DFT results

According to DFT-r2SCAN, eta-trimanganese dinitride (remark: not the ground state) has a total spin moment of 10.46 μB per formula unit.